First-principles data

Compound; Symmetry; Functional; Result
alpha-VO(HPO4)·2H2O; -; r²SCAN+U+rVV10; "convex hull distance ΔE_hull 0.0 meV/atom; crystallographic density Dx 2.63 g/cm³"
Fe2NbZrP2; No. 31; HSE06 hybrid DFT; calculated bandgap 0.00 eV